{"formula": "ThIrSi3", "sg": "I4mm", "xc": "PBEsol+SOC", "λe-ph": 0.46, "percentage of the electron-phonon coupling constant λ from the three lowest branches [%]": 27, "Tc [K]": 0.78, "anisotropic superconducting transition temperature [K]": 0.82, "superconducting transition temperature from the McMillan formula [K]": 0.95, "Tc^AD [K]": 0.97, "observed": "superconducting temperature = 1.75 K (tI10)"}
{"formula": "Ca2Cu2ZnO2S2", "sg": "I4/mmm", "xc": "GGA-PBEsol", "remark": "without LO-TO splitting", "highest phonon wavenumber at q = 0 (without LO–TO splitting) [cm^-1]": 633}
{"formula": "Te2Se", "sg": "P2/c", "case": "temperature: 300, bands: hse06, carriers: holes, doping: 19", "xc": "phonons at Γ and the response to a field (r2SCAN)", "static dielectric constant εs (AMSET input)": 12.2, "effective polar phonon frequency in energy units [meV]": 12}
{"formula": "Er2HfS5", "sg": "Pnma", "case": "hafnium-site vacancy", "xc": "HSE", "remark": "further charges may be stable; 4f levels left out", "ε(+2/0) − Ev [eV]": 0.63, "Ec − ε(+2/0) [eV]": 1.45, "ε(0/−2) − Ev [eV]": 1.19, "Ec − ε(0/−2) [eV]": 0.89, "ε(−2/−4) − Ev [eV]": 1.44, "Ec − ε(−2/−4) [eV]": 0.64}
{"formula": "Ba4LaO5", "sg": "I4", "case": "(130) slab", "xc": "r2SCAN+rVV10", "surface energy γ [J m-2]": 0.56}
{"formula": "RbCoZrSe3", "sg": "P21/m", "xc": "r2SCAN+rVV10 shifted to the HSE06 gap", "n (λ = 589 nm, E at 26° to a)": 2.66, "real part of the refractive index for E ∥ b at 589 nm": 3.15, "refractive index at 50° from [001] at a wavelength of 589 nm": 3.59}
{"formula": "Mg6Sn2Ge", "sg": "P-3m1", "xc": "r²SCAN", "electron DOS effective mass [m_0]": 0.90, "CB effective density of states at 300 K [cm^-3]": 2.2e+19, "energy of the next conduction band above the lowest one [eV]": 0.07, "hole effective mass [m_0]": 0.30, "hole density-of-states effective mass [m_0]": 0.92, "effective valence band density of states (300 K) [cm^-3]": 2.2e+19}
{"formula": "AgZnGaTe3", "sg": "Cm", "case": "substitutional fluorine on the tellurium site, Wyck. 2a, frac. coords. 0.5 0 0.73", "xc": "HSE", "ε(+1/−1) − Ev [eV]": 0.64, "Ec − ε(+1/−1) [eV]": 0.33}